Calculated properties

When Cu2HgIn2Se4S (Cm) is calculated with PBEsol, the conventional cell volume (20 atoms) is 484.4 Å³ and the volume per atom is 24.22 Å³.